Crystal  Space group  Theory  Shear modulus [GPa]  Young's modulus [GPa]  Poisson ratio  Density [g/cm³]  Hydrostatic bulk modulus [GPa]  Universal anisotropy index  lab value
ullmannite-type IrSbSe  -  r2SCAN  90.2  223  0.24  10.8  142  0.16  density 11.04 g/cm³ (pyrite type, 298 K, ordered, X-ray density)
AlLa₄Sn₈  Pmm2  r2SCAN  32.7  82.0  0.25  6.74  54.5  0.41  -